Simulation summary

When La3Pt4 (space group R-3, rhombohedral) is calculated with r²SCAN, the vibrational free energy (50 K) is 13 meV/atom, the vibrational free energy (100 K) is 3 meV/atom, the vibrational free energy (200 K) is -32 meV/atom, the vibrational free energy (298 K) is -79 meV/atom, the vibrational free energy (600 K) is -268 meV/atom and the vibrational free energy (1000 K) is -579 meV/atom.
We ran r²SCAN+rVV10 on cubic CeO2(111) covered by trigonal Sb2Te(0001) and found that its shortest distance across is 3.09 Å and its interface dipole is -0.0550 eV.
When BaSr2CdTe4 (space group Cmmm, orthorhombic) is calculated with PET-OMat-S (machine-learned potential), the lowest optical phonon at the zone centre (negative if imaginary) is 27.40 cm⁻¹.
We ran r²SCAN with HSE06 band edges on substitutional vanadium on the palladium site in Na2PdO2 (space group Immm, orthorhombic) (in the growth that favours it most) and found that its formation energy with Fermi level at valence band top (charge +1) is 3.06 eV and its formation energy with Fermi level at valence band top (charge 0) is 4.79 eV.